DFT results

orthorhombic Ba₂ZnP₂ (Ibam), T = 600 K
functional: r2SCAN+rVV10
phononic part of the thermal conductivity for heat flow along the crystallographic a axis: 1.1 W/(m K)
κL,b: 0.90 W/(m K)
κ_lat (c axis): 1.4 W/(m K)